Computed values

C$_{10}$H$_{12}$Cl$_{2}$N$_{2}$Si [C2/c, monoclinic] / r2SCAN+SOC / valence spin splitting: 0.00 meV / valence spin splitting coefficient α: 0.00 eV Å / conduction spin splitting: 0.00 meV / conduction spin splitting coefficient α: 0.00 eV Å
MgGa$_{2}$Te$_{4}$ [R-3m, rhombohedral], at a temperature of 300 K / r2SCAN+rVV10 / median speed (heat carriers along the best direction): 1.4 km/s / median lifetime (heat carriers along the best direction): 17 ps